Calculated properties

At the r2SCAN with HSE06 band edges level, a Sr_i center in tetragonal MoSrO4 (optimal growth conditions for forming the defect) (remark: further charges may be stable) shows a formation energy with Fermi level at valence band top (charge +2) of -3.48 eV, a formation energy with Fermi level at valence band top (charge +1) of 0.14 eV and a formation energy with Fermi level at valence band top (charge 0) of 4.46 eV. At the DFT-r2SCAN level, rhombohedral Al2IrBa (space group #160) shows a plasma frequency of 4.16 eV, a rms Fermi velocity of 6.44 ×10⁵ m/s, a resistivity times mean free path of 19.4 ×10⁻¹⁶ Ω m², a lowest plasma frequency of 1.81 eV, a highest plasma frequency of 4.93 eV and a resistivity times mean free path along best axis of 14.0 ×10⁻¹⁶ Ω m². At the r2SCAN, from the Fermi surface level, cubic ScPo (space group #225) shows a mean plasma frequency of 3.79 eV. At the DFT-r2SCAN level, monoclinic MnCoTlSe3 (space group #11) shows a states at the Fermi level per eV per atom of its element (Tl 6s) of 0.017, a states at the Fermi level per eV per atom of its element (Tl 6p) of 0.075, a states at the Fermi level per eV per atom of its element (Co 3d) of 0.18, a states at the Fermi level per eV per atom of its element (Mn 3d) of 0.17 and a states at the Fermi level per eV per atom of its element (Se 4p) of 0.15. According to MACE-MPA-0 (machine-learned potential), rhombohedral RuMoCr2 (space group #166) has a bulk modulus of 237 GPa. At the DFT-HSE06 level, rhombohedral C12H24INaO6 (space group #148) shows an electronic permittivity of 2.46, a refractive index of 1.57, a birefringence of 0.037, a reflectance below the gap of 0.049 and an electronic polarisability of 31.3 Å³ per formula unit. At the r2SCAN with HSE06 band edges level, interstitial Te in Be5Te3Se2 (space group I-4m2) (in the growth that favours it most) (remark: further charges may be stable) shows a formation energy with Fermi level at valence band top (charge +2) of 3.72 eV and a formation energy with Fermi level at valence band top (charge +1) of 4.02 eV. According to MACE-MPA-0 (machine-learned potential), tetragonal NiLa2N2 (space group #139) has a bulk modulus of 96 GPa.